First-principles data

Task: estimate the r2SCAN result for Pd12CrSb3 (P4/mmm).
Answer: energy above the ground-state hull 38 meV per atom, atomisation energy per atom 4.09 eV atom⁻¹, density of states at the Fermi level 0.30 per eV per atom, unrenormalised electronic heat capacity coefficient 11.2 mJ/(mol K²), density 11.05 g/cm³ and energy of formation including the spin-orbit interaction -0.316 eV atom⁻¹

Q: What does r2SCAN give for MnCr3Hf2 (C2/m)?
A: The energy above the ground-state hull is 61 meV per atom, the atomisation energy per atom is 4.39 eV atom⁻¹, the density of states at the Fermi level is 0.68 per eV per atom, the unrenormalised electronic heat capacity coefficient is 9.66 mJ/(mol K²), the density is 9.85 g/cm³ and the energy of formation including the spin-orbit interaction is 0.010 eV atom⁻¹.

Task: estimate the r2SCAN result for Ga12IrCa4 (Im-3m).
Answer: energy above the ground-state hull 113 meV per atom, atomisation energy per atom 3.35 eV atom⁻¹, density of states at the Fermi level 0.50 per eV per atom, unrenormalised electronic heat capacity coefficient 19.9 mJ/(mol K²), density 6.07 g/cm³ and energy of formation including the spin-orbit interaction -0.432 eV atom⁻¹

Q: What does PBEsol give for B1 YS?
A: The average linear CTE at 300 K is 11.07 ppm/°C, the mode-averaged Grüneisen parameter at T = 300 K is 1.841, the Cp at 300 K is 46.96 J/(mol K) and the 298.15 K entropy is 59.10 J/(mol K).

Q: What does r2SCAN+rVV10 give for In2BaSe2S2 (Cccm)?
A: The vib. entropy (50 K) is 44.8 J/(mol K), the vib. entropy (100 K) is 109.2 J/(mol K), the vib. entropy (200 K) is 205.8 J/(mol K), the vib. entropy (298 K) is 269.5 J/(mol K), the vib. entropy (600 K) is 387.8 J/(mol K) and the vib. entropy (1000 K) is 476.7 J/(mol K).

Experimentally, HfB2 (P6/mmm) has a standard entropy of 10.2 cal/(mol K) (298 K).
Q: What does r2SCAN give for AlB2-type HfB2 (P6/mmm)?
A: The vib. entropy (50 K) is 1.5 J/(mol K), the vib. entropy (100 K) is 9.0 J/(mol K), the vib. entropy (200 K) is 25.8 J/(mol K), the vib. entropy (298 K) is 42.3 J/(mol K), the vib. entropy (600 K) is 82.8 J/(mol K) and the vib. entropy (1000 K) is 117.9 J/(mol K).

Task: estimate the PBEsol+DMFT result for NiNbTa (Ima2).
Answer: Sommerfeld coefficient 9.273 mJ/(mol K²)

Q: What does PBEsol+DMFT give for ZrTiCGe (P-6m2)?
A: The Sommerfeld coefficient is 3.508 mJ/(mol K²).

Q: What does r2SCAN give for SrBi6O20P4 (P-1)?
A: The isochoric molar heat capacity at 50 K is 143 J/(mol K), the isochoric molar heat capacity at 100 K is 285 J/(mol K), the isochoric molar heat capacity at 200 K is 459 J/(mol K), the isochoric molar heat capacity at 298 K is 558 J/(mol K), the isochoric molar heat capacity at 600 K is 694 J/(mol K) and the isochoric molar heat capacity at 1000 K is 741 J/(mol K).

Task: estimate the r2SCAN, harmonic result for Y7ScO12 (C2/c).
Answer: phonon entropy at 298 K calculated with r2SCAN 386 J/(mol K), highest Γ-point phonon frequency without LO-TO splitting (r2SCAN) 601 cm⁻¹, max. imag. phonon freq. (r2SCAN, listed as negative, 0 if none) 0 cm⁻¹, lowest optical phonon frequency ω_opt(Γ) in r2SCAN (< 0 if imaginary) 111 cm⁻¹, average phonon frequency (r2SCAN) 326 cm⁻¹ and DFT-r2SCAN zero point energy 60.6 meV per atom

Task: estimate the r2SCAN result for Ru4TiSr10O20 (I4/mmm).
Answer: energy above the ground-state hull 5 meV per atom, atomisation energy per atom 5.54 eV atom⁻¹, density of states at the Fermi level 0.18 per eV per atom, unrenormalised electronic heat capacity coefficient 14.3 mJ/(mol K²) and density 5.71 g/cm³

Task: estimate the r2SCAN result for Zn4CuPd (C2/m).
Answer: energy above the ground-state hull 44 meV per atom, atomisation energy per atom 2.56 eV atom⁻¹, density of states at the Fermi level 0.25 per eV per atom, unrenormalised electronic heat capacity coefficient 3.60 mJ/(mol K²) and density 8.87 g/cm³